DFT results

Calculations on triclinic HfNbTi2C4 (space group P-1, no. 2) with MACE-MPA-0 (machine-learned potential) yield a unit cell volume of 88.89 Å³, a number of atoms in the cell of 8 and a volume per atom of 11.11 Å³.
Calculations on rhombohedral Sc8C4N (space group R-3m, no. 166) with r2SCAN meta-GGA yield a unit cell volume (hexagonal axes) of 617.4 Å³, a number of atoms in the cell of 39 and a volume per atom of 15.83 Å³.
With optB88-vdW, we obtain for orthorhombic Ga2Al4N3As3 (space group Pmm2, no. 25) a unit cell volume (Z = 1) of 193.0 Å³.
Calculations on orthorhombic PbGe2Si5 (space group Pmm2, no. 25) with GGA-PBEsol yield a unit cell volume (8 atoms) of 181.6 Å³.
With r2SCAN meta-GGA, we obtain for trigonal NaAgZnS2 (space group P3m1, no. 156) a unit cell volume of 100.5 Å³ and a number of atoms in the cell of 5.
With GGA-PBE, we obtain for B2 TaRu (space group Pm-3m) a unit cell volume (2 atoms) of 31.96 Å³ and a volume per atom of 15.98 Å³.
With r2SCAN meta-GGA, we obtain for monoclinic Ta2WO8 (space group Cm, no. 8) a unit cell volume of 304.1 Å³, a number of atoms in the cell of 22 and a volume per atom of 13.82 Å³.
With r2SCAN meta-GGA, we obtain for antiperovskite Gd3AlC a unit cell volume of 120.9 Å³ and a number of formula units Z of 1.
Calculations on orthorhombic Hf3C2 (space group Fddd, no. 70) with r2SCAN meta-GGA yield a unit cell volume of 1193 Å³, a number of formula units Z of 16 and a volume per atom of 14.91 Å³.
With r2SCAN+D4, we obtain for As2O3 (space group Fmm2) a unit cell volume of 376.2 Å³ and a number of formula units Z of 4.
Calculations on rhombohedral Mn2TiMoO6 (space group R3, no. 146) with r2SCAN+U yield a unit cell volume (hexagonal axes) of 332.1 Å³ and a number of atoms in the cell of 30.
With PET-OMat-S (machine-learned potential), we obtain for A15 Nb3Pb (space group Pm-3n, no. 223) a unit cell volume of 156.0 Å³ and a number of formula units Z of 2.